At the r²SCAN level, cobalt diarsenide (Pnnm) (remark: metallic, and in good metals electrons carry most of the heat) shows a B/G ratio of 1.39, a longitudinal wave velocity of 6.04 km s⁻¹, a shear wave velocity of 3.66 km s⁻¹, a vm of 4.04 km s⁻¹, a Debye temperature of 484 K and a κ_min of 1.2 W m-1 K-1.
At the r²SCAN level, intermetallic SrNi4In6 (I-42m) (remark: metallic, and in good metals electrons carry most of the heat) shows a B/G ratio of 1.81, a longitudinal wave velocity of 4.40 km s⁻¹, a shear wave velocity of 2.48 km s⁻¹, a vm of 2.76 km s⁻¹, a Debye temperature of 305 K and a κ_min of 0.72 W m-1 K-1.
At the r2SCAN+rVV10 level, V2Se9 (vanadium selenide) (C2/c) shows a B/G ratio of 2.37, a longitudinal wave velocity of 2.49 km s⁻¹, a shear wave velocity of 1.29 km s⁻¹, a vm of 1.45 km s⁻¹, a Debye temperature of 148 K and a κ_min of 0.33 W m-1 K-1.
According to r²SCAN, intermetallic Ba3Mg2Al7 (R-3m) (remark: metallic, and in good metals electrons carry most of the heat) has a B/G ratio of 1.27, a longitudinal wave velocity of 5.06 km s⁻¹, a shear wave velocity of 3.14 km s⁻¹, a vm of 3.46 km s⁻¹, a Debye temperature of 353 K and a κ_min of 0.74 W m-1 K-1.
At the r²SCAN level, TlTcF6 (thallium technetium fluoride) (R-3m) shows a B/G ratio of 3.55, a longitudinal wave velocity of 2.27 km s⁻¹, a shear wave velocity of 1.03 km s⁻¹, a vm of 1.16 km s⁻¹, a Debye temperature of 137 K and a κ_min of 0.38 W m-1 K-1.
At the r2SCAN+U level, Ti3CoBa8Si8O32 (P4) shows a B/G ratio of 2.20, a longitudinal wave velocity of 5.70 km s⁻¹, a shear wave velocity of 3.04 km s⁻¹, a vm of 3.39 km s⁻¹, a Debye temperature of 413 K and a κ_min of 1.1 W m-1 K-1.
At the r²SCAN level, intermetallic MgIrSn (F-43m) (remark: metallic, and in good metals electrons carry most of the heat) shows a B/G ratio of 3.05, a longitudinal wave velocity of 4.24 km s⁻¹, a shear wave velocity of 2.03 km s⁻¹, a vm of 2.28 km s⁻¹, a Debye temperature of 249 K and a κ_min of 0.62 W m-1 K-1.
At the r2SCAN+rVV10 level, niobium tetratelluride (P4/ncc) (remark: metallic, and in good metals electrons carry most of the heat) shows a B/G ratio of 1.64, a longitudinal wave velocity of 3.36 km s⁻¹, a shear wave velocity of 1.95 km s⁻¹, a vm of 2.16 km s⁻¹, a Debye temperature of 208 K and a κ_min of 0.42 W m-1 K-1.
According to r²SCAN, SrAg2RuF8 (strontium silver ruthenium fluoride) (P2/m) has a B/G ratio of 2.67, a longitudinal wave velocity of 3.70 km s⁻¹, a shear wave velocity of 1.85 km s⁻¹, a vm of 2.08 km s⁻¹, a Debye temperature of 252 K and a κ_min of 0.68 W m-1 K-1.
According to r²SCAN, SrAu2Si (strontium gold silicide) (Cmcm) (remark: metallic, and in good metals electrons carry most of the heat) has a B/G ratio of 2.47, a longitudinal wave velocity of 3.31 km s⁻¹, a shear wave velocity of 1.70 km s⁻¹, a vm of 1.90 km s⁻¹, a Debye temperature of 203 K and a κ_min of 0.48 W m-1 K-1.
According to r²SCAN, intermetallic Sm5Ga3 (P4/ncc) (remark: metallic, and in good metals electrons carry most of the heat) has a B/G ratio of 2.06, a longitudinal wave velocity of 3.49 km s⁻¹, a shear wave velocity of 1.90 km s⁻¹, a vm of 2.12 km s⁻¹, a Debye temperature of 210 K and a κ_min of 0.45 W m-1 K-1.
According to r²SCAN, Zr2MnIr4Si3 (zirconium manganese iridium silicide) (P-4m2) (remark: metallic, and in good metals electrons carry most of the heat) has a B/G ratio of 3.30, a longitudinal wave velocity of 5.14 km s⁻¹, a shear wave velocity of 2.39 km s⁻¹, a vm of 2.69 km s⁻¹, a Debye temperature of 318 K and a κ_min of 0.87 W m-1 K-1.
At the r2SCAN+U+rVV10 level, caesium manganese bromide (P63/mmc) shows a B/G ratio of 2.23, a longitudinal wave velocity of 2.59 km s⁻¹, a shear wave velocity of 1.37 km s⁻¹, a vm of 1.53 km s⁻¹, a Debye temperature of 144 K and a κ_min of 0.29 W m-1 K-1.
At the r²SCAN level, intermetallic YAl5 (P6322) (remark: metallic, and in good metals electrons carry most of the heat) shows a B/G ratio of 1.97, a longitudinal wave velocity of 6.45 km s⁻¹, a shear wave velocity of 3.55 km s⁻¹, a vm of 3.95 km s⁻¹, a Debye temperature of 446 K and a κ_min of 1.1 W m-1 K-1.
At the r²SCAN level, CuSr2AsN (P21/m) (remark: metallic, and in good metals electrons carry most of the heat) shows a B/G ratio of 1.86, a longitudinal wave velocity of 4.55 km s⁻¹, a shear wave velocity of 2.55 km s⁻¹, a vm of 2.83 km s⁻¹, a Debye temperature of 301 K and a κ_min of 0.68 W m-1 K-1.
At the r²SCAN level, Pt2ZrO6 (platinum zirconium oxide) (P-31m) shows a B/G ratio of 2.40, a longitudinal wave velocity of 6.12 km s⁻¹, a shear wave velocity of 3.17 km s⁻¹, a vm of 3.55 km s⁻¹, a Debye temperature of 468 K and a κ_min of 1.4 W m-1 K-1.
At the r²SCAN level, LiEu2CN2Br3 (Fd-3m) shows a B/G ratio of 2.62, a longitudinal wave velocity of 3.52 km s⁻¹, a shear wave velocity of 1.77 km s⁻¹, a vm of 1.99 km s⁻¹, a Debye temperature of 214 K and a κ_min of 0.51 W m-1 K-1.
At the r²SCAN level, Sc2Se3 (C2/c) shows a B/G ratio of 1.47, a longitudinal wave velocity of 4.83 km s⁻¹, a shear wave velocity of 2.88 km s⁻¹, a vm of 3.19 km s⁻¹, a Debye temperature of 329 K and a κ_min of 0.70 W m-1 K-1.
At the r²SCAN level, RhPd2Pt6 (C2/m) (remark: metallic, and in good metals electrons carry most of the heat) shows a B/G ratio of 3.18, a longitudinal wave velocity of 4.31 km s⁻¹, a shear wave velocity of 2.03 km s⁻¹, a vm of 2.28 km s⁻¹, a Debye temperature of 275 K and a κ_min of 0.76 W m-1 K-1.
At the r²SCAN level, intermetallic Ba3Zn2 (P4/mmm) (remark: metallic, and in good metals electrons carry most of the heat) shows a B/G ratio of 1.40, a longitudinal wave velocity of 2.67 km s⁻¹, a shear wave velocity of 1.62 km s⁻¹, a vm of 1.79 km s⁻¹, a Debye temperature of 156 K and a κ_min of 0.28 W m-1 K-1.
According to r²SCAN, KCu2VS4 (potassium copper vanadium sulfide) (Ama2) has a B/G ratio of 2.16, a longitudinal wave velocity of 3.62 km s⁻¹, a shear wave velocity of 1.94 km s⁻¹, a vm of 2.16 km s⁻¹, a Debye temperature of 229 K and a κ_min of 0.53 W m-1 K-1.
According to r2SCAN+rVV10, intermetallic Ba4PdCuZn2 (P-6m2) (remark: metallic, and in good metals electrons carry most of the heat) has a B/G ratio of 3.28, a longitudinal wave velocity of 2.17 km s⁻¹, a shear wave velocity of 1.01 km s⁻¹, a vm of 1.14 km s⁻¹, a Debye temperature of 102 K and a κ_min of 0.21 W m-1 K-1.
At the r2SCAN+rVV10 level, intermetallic CaInBi (Cmcm) (remark: metallic, and in good metals electrons carry most of the heat) shows a B/G ratio of 1.70, a longitudinal wave velocity of 3.36 km s⁻¹, a shear wave velocity of 1.93 km s⁻¹, a vm of 2.15 km s⁻¹, a Debye temperature of 201 K and a κ_min of 0.40 W m-1 K-1.
At the r²SCAN level, SrBaSiO4 (P21/m) shows a B/G ratio of 2.56, a longitudinal wave velocity of 4.34 km s⁻¹, a shear wave velocity of 2.20 km s⁻¹, a vm of 2.46 km s⁻¹, a Debye temperature of 291 K and a κ_min of 0.77 W m-1 K-1.
According to r²SCAN, LiMo6S8 (lithium molybdenum sulfide) (R-3) (remark: metallic, and in good metals electrons carry most of the heat) has a B/G ratio of 2.37, a longitudinal wave velocity of 4.68 km s⁻¹, a shear wave velocity of 2.43 km s⁻¹, a vm of 2.72 km s⁻¹, a Debye temperature of 308 K and a κ_min of 0.77 W m-1 K-1.
According to r²SCAN, intermetallic La6Mg5Sn (Cmmm) (remark: metallic, and in good metals electrons carry most of the heat) has a B/G ratio of 1.78, a longitudinal wave velocity of 3.70 km s⁻¹, a shear wave velocity of 2.10 km s⁻¹, a vm of 2.33 km s⁻¹, a Debye temperature of 220 K and a κ_min of 0.44 W m-1 K-1.
At the r²SCAN level, SrIr2P2 (strontium iridium phosphide) (C2/c) (remark: metallic, and in good metals electrons carry most of the heat) shows a B/G ratio of 3.59, a longitudinal wave velocity of 4.68 km s⁻¹, a shear wave velocity of 2.11 km s⁻¹, a vm of 2.38 km s⁻¹, a Debye temperature of 264 K and a κ_min of 0.69 W m-1 K-1.
According to r²SCAN, intermetallic TmNiGa2 (Cmcm) (remark: metallic, and in good metals electrons carry most of the heat) has a B/G ratio of 1.77, a longitudinal wave velocity of 4.55 km s⁻¹, a shear wave velocity of 2.59 km s⁻¹, a vm of 2.87 km s⁻¹, a Debye temperature of 336 K and a κ_min of 0.84 W m-1 K-1.
According to r²SCAN, Gd2TiO5 (gadolinium titanium oxide) (P21/c) has a B/G ratio of 3.07, a longitudinal wave velocity of 5.05 km s⁻¹, a shear wave velocity of 2.41 km s⁻¹, a vm of 2.71 km s⁻¹, a Debye temperature of 331 K and a κ_min of 0.93 W m-1 K-1.
At the r²SCAN level, CuCrHfS4 (copper chromium hafnium sulfide) (Imma) shows a B/G ratio of 2.17, a longitudinal wave velocity of 5.25 km s⁻¹, a shear wave velocity of 2.80 km s⁻¹, a vm of 3.13 km s⁻¹, a Debye temperature of 351 K and a κ_min of 0.86 W m-1 K-1.
According to r2SCAN+U, BaVO3 (barium vanadium oxide) (Pm-3m) has a B/G ratio of 2.01, a longitudinal wave velocity of 6.80 km s⁻¹, a shear wave velocity of 3.72 km s⁻¹, a vm of 4.15 km s⁻¹, a Debye temperature of 536 K and a κ_min of 1.5 W m-1 K-1.
At the r²SCAN level, SrRhF6 (R-3) shows a B/G ratio of 1.86, a longitudinal wave velocity of 4.26 km s⁻¹, a shear wave velocity of 2.39 km s⁻¹, a vm of 2.66 km s⁻¹, a Debye temperature of 339 K and a κ_min of 0.92 W m-1 K-1.